Computed values

PdTeS (Pca21) was studied in r²SCAN+rVV10, where its calculated excess of a free layer's least direct gap over its band gap equals 0.00 eV, its depth of a free layer's highest filled level below the vacuum's equals 5.58 eV, its step in the vacuum level across a free layer equals 0.77 eV, its calculated excess of a free layer's band gap over the crystal's equals 1.24 eV and its net moment of a free layer equals 0 μB per nm².

PoSe2 (C2/m, no. 12) was studied in r²SCAN+D4, where its calculated excess of a free layer's least direct gap over its band gap equals 0.26 eV, its depth of a free layer's highest filled level below the vacuum's equals 5.67 eV, its step in the vacuum level across a free layer equals 0.00 eV, its calculated excess of a free layer's band gap over the crystal's equals 1.10 eV and its net moment of a free layer equals 0 μB per nm².